{"formula": "SnSiO3", "sg": "Pm-3m", "xc": "r2SCAN", "unit cell volume [Å³]": 49.74, "number of formula units Z": 1}
{"formula": "Mo3S16Te6W8", "sg": "P321", "xc": "HSE06+D3", "unit cell volume (33 atoms) [Å³]": 636.2}